Calculated properties

GGA-PBEsol predicts that CoTa [Pmma] has a unit-cell volume (Z = 6) of 164.0 Å³.

GGA-PBE gives TiCoNiSi6 [I4mm] a unit-cell volume (18 atoms) of 256.8 Å³.

r2SCAN meta-GGA predicts that SnPd7 [Fm-3m] has a cell volume V of 494.4 Å³ and a number of formula units Z of 4.

r2SCAN meta-GGA predicts that RhFe2Ta [P4/nmm] has a cell volume V of 218.4 Å³ and a number of atoms in the cell of 16.

HSE06 hybrid DFT predicts that SnCd2SiAs4 [I-4] has a unit-cell volume of 417.9 Å³ and a number of atoms in the cell of 16.

PBE+U predicts that Mn3WBa4O12 [Im-3m] has a conventional cell volume of 534.0 Å³ and a number of formula units Z of 2.

MACE-MPA-0 (machine-learned potential) gives Ni2Co3Si10 [C2/m] a unit cell volume of 393.1 Å³, a number of formula units Z of 2 and a volume per atom of 13.10 Å³.

HSE06 hybrid DFT predicts that CuCo [P-3m1] has a volume of the unit cell (Z = 6) of 149.1 Å³.

r2SCAN meta-GGA gives NiCuAl3 [P3m1] a volume of the unit cell (Z = 1) of 69.95 Å³.

rVV10 predicts that BiSbSe2Te [Cm] has a cell volume (Z = 4) of 620.4 Å³.

PET-OMAD-S (machine-learned potential) predicts that Ba2LaSbO6 [R-3] has a volume of the conventional unit cell (hexagonal axes) of 486.0 Å³, a number of formula units Z of 3 and a volume per atom of 16.20 Å³.

r2SCAN+rVV10 predicts that BiNa2Rb [Pmmn] has a unit-cell volume (Z = 2) of 297.8 Å³.

HSE06 hybrid DFT gives Co3Si [Pm-3m] a volume of the conventional unit cell of 46.19 Å³ and a number of formula units Z of 1.

vdW-DF gives InGaMgSe2Te2 [C2] a unit-cell volume (Z = 2) of 469.7 Å³.

GFN1-xTB (tight binding) gives AlGaInAs3 [P3m1] a volume of the conventional unit cell of 143.1 Å³ and a number of formula units Z of 1.

SOGGA gives RuTi5 [Cmmm] a volume of the unit cell (Z = 2) of 187.9 Å³.